Crystal  Space group  Theory  Holes' conductivity mass on HSE06's bands [mₑ]
2H-copper scandium oxide  -  a thermal average over PBEsol's bands (fitted to HSE06's, with spin-orbit coupling)  3.377
tetragonal BeZnO₂  I4̄2d  a thermal average over PBEsol's bands (fitted to HSE06's, with spin-orbit coupling)  1.836
tetragonal SnCd₂Se₄  I4̄  a thermal average over PBEsol's bands (fitted to HSE06's, with spin-orbit coupling)  0.713